{"formula": "Fe3Co2Si2", "sg": "P-4m2", "xc": "r2SCAN meta-GGA", "maximum local magnetic moment [Bohr magnetons]": 2.78, "saturation magnetisation μ_0M_s [T]": 1.15, "unsigned degree of spin polarisation at EF [%]": 41, "E(lowest non-FM order) − E(FM) [meV per magnetic atom]": 23}
{"formula": "trirutile LiFe2F6", "sg": "P42nm", "xc": "r2SCAN+U", "maximum local magnetic moment [Bohr magnetons]": 4.08, "saturation magnetisation μ_0M_s [T]": 0.00, "E(lowest non-FM order) − E(FM) [meV per magnetic atom]": -36}